We ran HSE06 with spin–orbit coupling on holes in Pd3V2S8 [P-3m1] and found that its highest power factor over relaxation time (300 K) is 17 ×10¹⁰ W/(m K² s), its highest power factor over relaxation time (600 K) is 31 ×10¹⁰ W/(m K² s) and its highest power factor over relaxation time (900 K) is 44 ×10¹⁰ W/(m K² s).